First-principles data

Task: estimate the r2SCAN result for a-ZrCuTaP (atomic ratio Zr:Cu:Ta:P = 32:31:19:18) (remark: a learned potential made the glass; this method failed its lab check).
Answer: total thermal conductivity at 300 K 4.12 W/m·K, electronic contribution to the thermal conductivity at 300 K 3.61 W/m·K and κph at 300 K 0.51 W/m·K